Simulation summary

crystal, space group, case, theory, result, experiment
Y6Pt5Au, Cmmm, -, r²SCAN, energy above hull (E_hull) 74 meV per atom; cohesive energy per atom 5.93 eV/atom; density of states at the Fermi level 0.54 per eV per atom; unrenormalized Sommerfeld coefficient γ_0 15.4 mJ/(mol K²); mass per unit volume 11.03 g/cm³; ΔE_f with SOC -1.190 eV/atom, -
PdGaAl, "I4mm, #107", -, r²SCAN, energy above hull (E_hull) 115 meV per atom; cohesive energy per atom 4.01 eV/atom; density of states at the Fermi level 0.22 per eV per atom; unrenormalized Sommerfeld coefficient γ_0 1.56 mJ/(mol K²); mass per unit volume 7.51 g/cm³, -
Bi2Sn2Se5, P-3m1, -, r2SCAN+rVV10, isochoric heat capacity C_V at T = 50 K 125.1 J/(mol K); isochoric heat capacity C_V at T = 100 K 189.0 J/(mol K); isochoric heat capacity C_V at T = 200 K 214.2 J/(mol K); isochoric heat capacity C_V at T = 298 K 219.6 J/(mol K); isochoric heat capacity C_V at T = 600 K 223.2 J/(mol K); isochoric heat capacity C_V at T = 1000 K 224.1 J/(mol K), -
Y3O2(SeO3)2Cl, Pnma, -, r²SCAN, isochoric heat capacity C_V at T = 50 K 52 J/(mol K); isochoric heat capacity C_V at T = 100 K 133 J/(mol K); isochoric heat capacity C_V at T = 200 K 227 J/(mol K); isochoric heat capacity C_V at T = 298 K 274 J/(mol K); isochoric heat capacity C_V at T = 600 K 325 J/(mol K); isochoric heat capacity C_V at T = 1000 K 340 J/(mol K), -
Mg2Ni2Al, "Immm, #71", under +6.75% shear between [001] and [100], PBEsol+DMFT, linear specific heat coefficient γ 6.085 mJ/(mol K²), -
Ta3Nb3B4, Amm2, -, r²SCAN, energy above hull (E_hull) 5 meV per atom; cohesive energy per atom 7.52 eV/atom; density of states at the Fermi level 0.25 per eV per atom; unrenormalized Sommerfeld coefficient γ_0 5.9 mJ/(mol K²); mass per unit volume 11.39 g/cm³; ΔE_f with SOC -0.724 eV/atom, -
ordered Zr0.8Ti0.2N, "R-3m, #166", -, PBEsol+DMFT, linear specific heat coefficient γ 1.686 mJ/(mol K²), -
Ta3Pt, Pm-3n, -, r²SCAN, energy above hull (E_hull) 0.0 meV per atom; cohesive energy per atom 7.85 eV/atom; density of states at the Fermi level 1.23 per eV per atom; unrenormalized Sommerfeld coefficient γ_0 11.56 mJ/(mol K²); mass per unit volume 17.8 g/cm³; ΔE_f with SOC -0.479 eV/atom, -
ordered Sn0.5Si0.5O2, "C2221, #20", -, GGA-PBEsol, "orientationally averaged electronic relative permittivity ε_r,∞ 2.819; orientation-averaged linear thermal expansion coefficient α_L(300 K) 22.32 ppm/°C; Grüneisen coefficient at a temperature of 300 K 0.367; heat capacity at 300 K under constant pressure 51.84 J/(mol K); entropy (298.15 K) 61.77 J/(mol K); directionally averaged long-wavelength refractive index 1.679", -
Y2Pd3Al5, "Ibam, #72", -, r²SCAN, energy above hull (E_hull) 42 meV per atom; cohesive energy per atom 4.68 eV/atom; density of states at the Fermi level 0.39 per eV per atom; unrenormalized Sommerfeld coefficient γ_0 9.1 mJ/(mol K²); mass per unit volume 5.70 g/cm³, -
Co2NiRh3, Cmmm, -, r²SCAN, energy above hull (E_hull) 42 meV per atom; cohesive energy per atom 5.05 eV/atom; density of states at the Fermi level 0.94 per eV per atom; unrenormalized Sommerfeld coefficient γ_0 13.26 mJ/(mol K²); mass per unit volume 10.65 g/cm³, -
Ni3Al4, "Ia-3d, #230", -, r²SCAN, energy above hull (E_hull) 0.0 meV per atom; cohesive energy per atom 4.70 eV/atom; density of states at the Fermi level 0.32 per eV per atom; unrenormalized Sommerfeld coefficient γ_0 5.32 mJ/(mol K²); mass per unit volume 5.21 g/cm³, -
Pt5Ni3, I-4m2, -, PBEsol+DMFT, linear specific heat coefficient γ 52.864 mJ/(mol K²), -
LaIrGe2, "Immm, #71", -, r²SCAN, energy above hull (E_hull) 28 meV per atom; cohesive energy per atom 5.57 eV/atom; density of states at the Fermi level 0.42 per eV per atom; unrenormalized Sommerfeld coefficient γ_0 3.96 mJ/(mol K²); mass per unit volume 9.64 g/cm³; ΔE_f with SOC -0.865 eV/atom, -
AgCu2Pt, "P-6m2, #187", -, PET-OMAD-S (machine-learned potential), lowest zone-center optical phonon frequency (negative if imaginary) 53.26 cm-1; orientation-averaged linear thermal expansion coefficient α_L(300 K) 16.58 ppm/°C; basal-plane linear expansion coefficient α_⊥ at 300 K 16.11 ppm/°C; α_c at 300 K 17.52 ppm/°C; Grüneisen coefficient at a temperature of 300 K 2.791; heat capacity at 300 K under constant pressure 99.92 J/(mol K), -
Cr2CSn, "P63/mmc, #194", lattice fixed to that of V2CSn, PBEsol+DMFT, linear specific heat coefficient γ 26.800 mJ/(mol K²), -
LaPTe, "P21/m, #11", -, r2SCAN+rVV10, energy above hull (E_hull) 83 meV per atom; cohesive energy per atom 4.83 eV/atom; density of states at the Fermi level 0.26 per eV per atom; unrenormalized Sommerfeld coefficient γ_0 1.86 mJ/(mol K²); mass per unit volume 6.01 g/cm³; ΔE_f with SOC -1.406 eV/atom, -
Co3NiRu4, Im-3m, -, PBEsol+DMFT, linear specific heat coefficient γ 142.32 mJ/(mol K²), -
Cs2LaNp3O12, R-3m, -, r²SCAN, energy above hull (E_hull) 27 meV per atom; cohesive energy per atom 5.85 eV/atom; density of states at the Fermi level 0.82 per eV per atom; unrenormalized Sommerfeld coefficient γ_0 34.9 mJ/(mol K²); mass per unit volume 6.25 g/cm³; ΔE_f with SOC -2.991 eV/atom, -
Hf2Ni9Ge, P4/mmm, -, r²SCAN, energy above hull (E_hull) 19 meV per atom; cohesive energy per atom 5.27 eV/atom; density of states at the Fermi level 0.15 per eV per atom; unrenormalized Sommerfeld coefficient γ_0 4.2 mJ/(mol K²); mass per unit volume 10.99 g/cm³; ΔE_f with SOC -0.401 eV/atom, -
CaBi2MnO6, R3, -, r2SCAN+U, phonon entropy at 50 K 26 J/(mol K); phonon entropy at 100 K 72 J/(mol K); phonon entropy at 200 K 161 J/(mol K); phonon entropy at 298 K 235 J/(mol K); phonon entropy at 600 K 390 J/(mol K); phonon entropy at 1000 K 513 J/(mol K), -
YPt2Al3, "C2/m, #12", -, r²SCAN, energy above hull (E_hull) 34 meV per atom; cohesive energy per atom 5.48 eV/atom; density of states at the Fermi level 0.42 per eV per atom; unrenormalized Sommerfeld coefficient γ_0 6.00 mJ/(mol K²); mass per unit volume 8.63 g/cm³; ΔE_f with SOC -1.097 eV/atom, "YPt2Al3 (YPt2Al3 type, Cmmm): density = 8.93 g/cm³ (single crystal, X-ray density, single-crystal XRD)"
La7SiBi2N2, "I4/mmm, #139", -, r2SCAN+rVV10, energy above hull (E_hull) 30 meV per atom; cohesive energy per atom 5.23 eV/atom; density of states at the Fermi level 0.75 per eV per atom; unrenormalized Sommerfeld coefficient γ_0 21.1 mJ/(mol K²); mass per unit volume 7.23 g/cm³; ΔE_f with SOC -1.129 eV/atom, -
Ca2PdCu3As4, "P-4m2, #115", -, r²SCAN, energy above hull (E_hull) 63 meV per atom; cohesive energy per atom 3.75 eV/atom; density of states at the Fermi level 0.37 per eV per atom; unrenormalized Sommerfeld coefficient γ_0 8.8 mJ/(mol K²); mass per unit volume 6.26 g/cm³, -
Zr2AuIn, "P4/mmm, #123", -, r²SCAN, energy above hull (E_hull) 23 meV per atom; cohesive energy per atom 4.79 eV/atom; density of states at the Fermi level 0.73 per eV per atom; unrenormalized Sommerfeld coefficient γ_0 6.88 mJ/(mol K²); mass per unit volume 9.91 g/cm³; ΔE_f with SOC -0.514 eV/atom, -
V3Mo2Ru, "P4/mmm, #123", -, r²SCAN, energy above hull (E_hull) 25 meV per atom; cohesive energy per atom 5.50 eV/atom; density of states at the Fermi level 0.64 per eV per atom; unrenormalized Sommerfeld coefficient γ_0 9.12 mJ/(mol K²); mass per unit volume 8.82 g/cm³, -
Ba3Rh3In, "Cmcm, #63", -, r²SCAN, energy above hull (E_hull) 7 meV per atom; cohesive energy per atom 3.90 eV/atom; density of states at the Fermi level 0.52 per eV per atom; unrenormalized Sommerfeld coefficient γ_0 8.54 mJ/(mol K²); mass per unit volume 7.22 g/cm³, -
AgB3O5, "Pna21, #33", -, r²SCAN, phonon entropy at 50 K 10.8 J/(mol K); phonon entropy at 100 K 32.4 J/(mol K); phonon entropy at 200 K 75.6 J/(mol K); phonon entropy at 298 K 117.0 J/(mol K); phonon entropy at 600 K 222.3 J/(mol K); phonon entropy at 1000 K 321.3 J/(mol K), -
SrPdNiGa5, "Imm2, #44", -, PBEsol+DMFT, linear specific heat coefficient γ 5.400 mJ/(mol K²), -
Ti2AlInN, "P2/c, #13", "(2,2) superlattice", PBEsol+DMFT, linear specific heat coefficient γ 6.480 mJ/(mol K²), -
Ti2Ir2GaAl, "P-6m2, #187", -, r²SCAN, energy above hull (E_hull) 105 meV per atom; cohesive energy per atom 5.82 eV/atom; density of states at the Fermi level 0.40 per eV per atom; unrenormalized Sommerfeld coefficient γ_0 5.70 mJ/(mol K²); mass per unit volume 10.8 g/cm³; ΔE_f with SOC -0.802 eV/atom, -
Ga7Ge2, P-1, -, "PET-MAD, harmonic, on a structure that the potential relaxed and DFT didn't", MLIP ratio of the top to the bottom of the first phonon gap (1 if gapless) 1; ZPE (MLIP) 26.6 meV per atom; vibrational contribution to the entropy at T = 298 K (ML potential) 345.6 J/(mol K), -